Formula  Space group  Functional  Remark  Result
LiMgBS$_{3}$  P6$_{3}$22, No. 182  DFT (r2SCAN)  -  magnetic moment per formula unit 0.00 μB
BaMgPF  P4/nmm, No. 129  DFT (r2SCAN)  -  total spin moment 0.00 μB per formula unit
Zr$_{2}$TaTe$_{2}$  I4/mmm, No. 139  DFT (PBE)  -  magnetic moment 0.00 μB/formula unit
MgNi2O4  I41/a  mBJ  -  total spin moment per formula unit 2.00 μB
Ba5Ru2O10  C2221  DFT (r2SCAN)  -  total spin moment per formula unit 0.00 μB
Ag$_{2}$HgSiO$_{4}$  Fmm2, No. 42  DFT (r2SCAN)  -  total magnetic moment 0.00 μB/formula unit
CdSbAs  R3m, No. 160  rev-vdW-DF2  -  total spin moment 0.00 μB per formula unit
PbTiO$_{4}$  P$\bar{4}$2$_{1}$m, No. 113  DFT (r2SCAN)  -  net magnetic moment 0.00 μB per formula unit
Pb$_{2}$O$_{3}$  P2$_{1}$/c, No. 14  hybrid DFT (HSE06)  -  magnetic moment 0.00 μB per formula unit
MgAg5Ga3  R-3c  DFT (PBE)  -  magnetic moment 0.00 μB/formula unit
SrPd3Si2  Imma  DFT (r2SCAN)  -  magnetic moment 0.00 μB/formula unit
VF2  P42/mnm  r2SCAN+rVV10  -  magnetic moment 0.00 μB per formula unit
Heusler DyPd2Bi  -  DFT (r2SCAN)  4f moments left out  net magnetic moment 0.00 μB per formula unit
AgZnAl  P3m1, No. 156  DFT (r2SCAN)  -  net magnetic moment per formula unit 0.00 μB
Tl$_{2}$AcNp$_{3}$O$_{12}$  C2/m, No. 12  r2SCAN+U  -  net magnetic moment per formula unit 0.00 μB
LiZnPS$_{4}$  I4$_{1}$, No. 80  DFT (r2SCAN)  -  total magnetic moment 0.00 μB/formula unit
Sr$_{2}$GaAsO$_{6}$  Fm$\bar{3}$m, No. 225  DFT (r2SCAN)  -  total spin moment per formula unit 0.00 μB
HfAuGa  F$\bar{4}$3m, No. 216  PBE0  -  magnetic moment per formula unit 0.00 μB
MnFeIn$_{4}$O$_{8}$  F$\bar{4}$3m, No. 216  DFT (PBEsol)  not the ground state  total spin moment 9.14 μB/formula unit
IrSiSe  P2$_{1}$/c, No. 14  DFT (r2SCAN)  -  net moment per formula unit 0.00 μB
L12 Fe$_{3}$Ga  -  DFT (r2SCAN)  -  magnetic moment per formula unit 7.27 μB
antifluorite Li$_{2}$S  -  r2SCAN+rVV10  -  net moment per formula unit 0.00 μB
ZrCo$_{2}$Al  Pm$\bar{3}$m, No. 221  HSE12s  another spin order may be lower  net moment 2.52 μB per formula unit
CoSbS$_{3}$  Pnma, No. 62  r2SCAN+rVV10  -  total magnetic moment 0.00 μB per formula unit
MoSbO$_{5}$  Pc, No. 7  HSE06+D3  -  net magnetic moment per formula unit 0.00 μB
CoNiCu4  R-3m  DFT (r2SCAN)  another spin order may be lower  total magnetic moment 2.09 μB/formula unit
VMo$_{3}$Ru$_{4}$  P$\bar{6}$m2, No. 187  vdW-DF-C09  another spin order may be lower  magnetic moment per formula unit 0.65 μB
TbPt4Cd3  I4/mmm, No. 139  DFT (r2SCAN)  4f moments left out  net moment 0.00 μB/formula unit
CuCdVO$_{4}$  Cmcm, No. 63  r2SCAN+rVV10  -  net moment per formula unit 0.00 μB
IrO2  P42/mnm  AM05  -  total magnetic moment 0.00 μB per formula unit
GaSiO$_{3}$  P2$_{1}$, No. 4  r2SCAN+rVV10  -  magnetic moment 0.00 μB/formula unit
alpha-SrTa$_{2}$O$_{6}$  -  DFT (r2SCAN)  -  total spin moment 0.00 μB/formula unit